Gadolinium-155 Mössbauer spectra of Cs₃GdP₂S₈ (P2₁) was studied in r2SCAN+rVV10, where its δ(Gd) relative to the SmPd₃ source equals 0.60 mm/s, its Mössbauer quadrupole coupling of gadolinium equals -4.08 mm/s, its V_zz(Gd) equals -9.27 ×10²¹ V/m² and its Gd quadrupolar asymmetry parameter η_Q equals 0.21.
Gadolinium-155 Mössbauer spectra of Gd₃MnAlS₇ (P6₃) was studied in r2SCAN, where its δ(Gd) relative to the SmPd₃ source equals 0.58 mm/s, its Mössbauer quadrupole coupling of gadolinium equals -4.91 mm/s, its V_zz(Gd) equals -11.2 ×10²¹ V/m² and its Gd quadrupolar asymmetry parameter η_Q equals 0.32.
Within r2SCAN, gadolinium-155 Mössbauer spectra of Gd₂MnCrO₆ (P2₁/c) is found to have a δ(Gd) relative to the SmPd₃ source of 0.55 mm/s, a Mössbauer quadrupole coupling of gadolinium of -6.29 mm/s, a V_zz(Gd) of -14.3 ×10²¹ V/m² and a Gd quadrupolar asymmetry parameter η_Q of 0.38.